{"compound": "Mg3 Ni2 Sc2", "space_group": "Cmmm, No. 65", "method": "r²SCAN", "bulk modulus [GPa]": 59}